DFT results

At the r2SCAN level, rhombohedral Na3S8SnU3 (space group R-3m) shows a U-site μ_spin magnitude (incl. SOC) of 2.02 μ_B and a total spin magnetization with SOC of 6.65 μB per formula unit.

According to r2SCAN+D3(BJ), a neutral Te vacancy (site 1 of 2) in triclinic Sb3ScSe4Te2 (space group P1) (30-atom supercell, elemental reference states) has a formation enthalpy of 1.5 eV.

At the PET-OMAD-S (machine-learned potential) level, rhombohedral ordered In0.4Ga0.6As0.8Sb0.2 (space group R3m) (biaxially strained by +2% in the (0001) plane) shows a lowest optical-branch frequency at the BZ center (negative for an imaginary mode) of 29.37 1/cm.

According to r2SCAN, tetragonal In2MgPd2 (space group P4/mbm) has a shortest Pd–In bond length of 2.71 Å and a shortest Mg–Pd bond length of 2.81 Å.